the AgCu7 (100) surface (P4/mmm) (outermost layer 4 Cu, subsurface Cu3Ag) was studied in DFT (r2SCAN), where its electron work function equals 4.40 eV.